Computed values

crystal	space group	case	method	result
WRh	P4/mmm	(110) surface, 7.7 Å film	PBEsol+DMFT	electronic specific heat coefficient 5.576 mJ/(mol K²)
La4MnOSe6	#186	-	r2SCAN	vibrational entropy S_vib at T = 50 K 71 J/(mol K); vibrational entropy S_vib at T = 100 K 190 J/(mol K); vibrational entropy S_vib at T = 200 K 362 J/(mol K); vibrational entropy S_vib at T = 298 K 474 J/(mol K); vibrational entropy S_vib at T = 600 K 678 J/(mol K); vibrational entropy S_vib at T = 1000 K 830 J/(mol K)
Ti4GaC2O	#187	-	PBEsol+DMFT	electronic specific heat coefficient 8.552 mJ/(mol K²)
NaCe3Br8	#166	-	r²SCAN+U	distance to the convex hull 70 meV/atom; total density of states (TDOS) at E_F 0.75 per eV per atom; band value of the electronic specific heat coefficient 21.2 mJ/(mol K²); calculated density 4.14 g/cm3